DFT results

According to r²SCAN, CsCl-type LiAg (space group Pm-3m) (remark: metallic, and in good metals electrons carry most of the heat) has an electronic thermal conductivity from the Wiedemann–Franz law at 300 K of 96 W/(m·K), a ratio of bulk to shear moduli (K/G) of 3.55, a longitudinal sound velocity vL of 3.23 km/s, a speed of sound (transverse waves) of 1.46 km/s, an average sound velocity of 1.65 km/s, a Debye characteristic temperature of 197 K and an amorphous limit of the lattice thermal conductivity of 0.55 W/(m·K).
At the r²SCAN level, Sc2SiTe (space group R-3m) (remark: metallic, and in good metals electrons carry most of the heat) shows an electronic thermal conductivity from the Wiedemann–Franz law at 300 K of 34 W/(m·K), a ratio of bulk to shear moduli (K/G) of 1.63, a longitudinal sound velocity vL of 5.44 km/s, a speed of sound (transverse waves) of 3.16 km/s, an average sound velocity of 3.51 km/s, a Debye characteristic temperature of 367 K and an amorphous limit of the lattice thermal conductivity of 0.81 W/(m·K).